Simulation summary

With r2SCAN, we obtain for BaCu₂Au₃ (space group P6/mmm) a unscreened plasma energy of free electrons of 4.99 eV, a least unscreened plasma energy over polarisations of 4.24 eV, a plasmonic quality −ε1/ε2 at 633 nm of 0.95, a sunlight absorbed by an opaque piece of 32 %, a daylight through a 10 nm film of 45 % and a width of hyperbolic range of 0.00 eV.